Computed values

At the r2SCAN+rVV10 level, K2Sc2PaSe6 in C2/m shows a total magnetic moment of 1.00 μB per formula unit. At the r2SCAN+rVV10 level, YHBr in No. 166 shows a total magnetic moment of 0.00 μB per formula unit. According to LDA, RhFeCoSi in F-43m has a total magnetic moment of 4.17 μB per formula unit. According to r2SCAN, PdNi₇W₂ in No. 12 has a total magnetic moment of 0.00 μB per formula unit. According to r2SCAN, Y15C19 in P4/mnc has a total magnetic moment of 0.00 μB per formula unit. At the HSE06 level, CuZn2AlS4 in I-4 shows a total magnetic moment of 0.00 μB per formula unit. According to BEEF-vdW, Cu₇Fe in No. 225 (remark: another spin order may be lower) has a total magnetic moment of 2.40 μB per formula unit. At the r2SCAN level, Li2CaO2 in P-3m1 shows a total magnetic moment of 0.00 μB per formula unit. According to HSE06, CoMnBa₂O₆ in No. 164 (remark: doubtful: the run may have ended in a false, metastable or unconverged electronic or spin state; another spin order may be lower) has a total magnetic moment of 2.0 μB per formula unit. At the r2SCAN+rVV10 level, half-Heusler VRuSb in F-43m shows a total magnetic moment of 0.00 μB per formula unit. According to rev-vdW-DF2, VTi₂S₂Se₄ in No. 156 (remark: another spin order may be lower) has a total magnetic moment of 0.67 μB per formula unit. According to PBE+D3(BJ), TaVSe₄ in No. 187 (remark: another spin order may be lower) has a total magnetic moment of 0.89 μB per formula unit. At the PBE+U level, Li4Nb3V5O16 in Cm (remark: another spin order may be lower) shows a total magnetic moment of 2.49 μB per formula unit. According to r2SCAN, Os₃Ti₄ in No. 139 has a total magnetic moment of 0.00 μB per formula unit. At the r2SCAN level, KAgCaF6 in R-3 shows a total magnetic moment of 0.00 μB per formula unit. According to r2SCAN, PtCaSiO₅ in No. 55 has a total magnetic moment of 0.00 μB per formula unit. According to r2SCAN+rVV10, Zn₃MgO₄ in No. 31 has a total magnetic moment of 0.00 μB per formula unit. At the r2SCAN level, FeNi4Zn3 in P4/mmm (remark: other calculations of this phase find no net moment) shows a total magnetic moment of 3.97 μB per formula unit. According to revTPSS, β-cadmium diphosphide in No. 96 has a total magnetic moment of 0.00 μB per formula unit. According to PBE+D3(BJ), Mo₂WVS₈ in No. 156 (remark: another spin order may be lower) has a total magnetic moment of 0.78 μB per formula unit. According to r2SCAN, Sc4GaTe3 in P2/c has a total magnetic moment of 0.00 μB per formula unit. At the r2SCANh level, La₂N₄F₂ in No. 12 shows a total magnetic moment of 0.00 μB per formula unit. At the r2SCAN level, Na₂C₂ (disodium acetylide) in No. 141 shows a total magnetic moment of 0.00 μB per formula unit. At the r2SCAN level, HfTa2Sn3 in Amm2 shows a total magnetic moment of 0.00 μB per formula unit. According to r2SCAN, LuOCl (lutetium oxide chloride) in No. 166 has a total magnetic moment of 0.00 μB per formula unit. According to r2SCAN+D3(BJ)+SOC, CdI2-type VI2 in P-3m1 (remark: other calculations of this phase find no net moment) has a total magnetic moment of 3.00 μB per formula unit. At the HSEsol level, Sc4ZrFe5 in P4/mmm (remark: another spin order may be lower) shows a total magnetic moment of 9.23 μB per formula unit. At the PBEsol level, NiPt₂Nb in No. 12 shows a total magnetic moment of 0.17 μB per formula unit. At the r2SCAN level, CaNaP in No. 189 shows a total magnetic moment of 0.00 μB per formula unit. At the PBEsol level, NaCl-type neptunium monotelluride (remark: other calculations of this phase find no net moment) shows a total magnetic moment of 4.42 μB per formula unit. At the r2SCAN level, Sn₂TaSc₂N₂ in No. 187 shows a total magnetic moment of 0.00 μB per formula unit. At the r2SCAN level, Pa2HfSiN2 in P63/mmc shows a total magnetic moment of 0.00 μB per formula unit.